First-principles data

| Formula | Symmetry | Case | Method | δ(Ru) relative to metallic Ru [mm/s] | Quadrupole coupling eQV_zz at the Ru site [mm/s] | Main component Vzz of the EFG tensor at Ru [×10²¹ V/m²] | Quadrupole asymmetry parameter for ruthenium |
|---|---|---|---|---|---|---|---|
| Ga3RhRu2Pa3 | P-62m | Mössbauer hyperfine parameters of 99Ru | DFT (r2SCAN) | 0.17 | 1.26 | 16.2 | 0.00 |
| RuS2 | Pnnm | Mössbauer hyperfine parameters of 99Ru | DFT (r2SCAN) | -0.43 | 0.35 | 4.56 | 0.81 |
| V3Mo3Ru | P21/m | 99Ru Mössbauer spectrum | DFT (r2SCAN) | 0.18 | -0.07 | -0.88 | 0.17 |
| TaRu2Zn | P4/mmm | 99Ru Mössbauer spectrum | DFT (r2SCAN) | -0.28 | -0.51 | -6.59 | 0.38 |
| RuUS3 | Pnma | Mössbauer hyperfine parameters of 99Ru | DFT (r2SCAN) | -0.68 | -0.52 | -6.73 | 0.40 |
| In4RuY5 | P4/mmm | Mössbauer hyperfine parameters of 99Ru | DFT (r2SCAN) | -0.12 | 0.40 | 5.11 | 0.00 |
| RuYH5 | Immm | Mössbauer hyperfine parameters of 99Ru | DFT (r2SCAN) | -0.24 | 2.01 | 26.0 | 0.24 |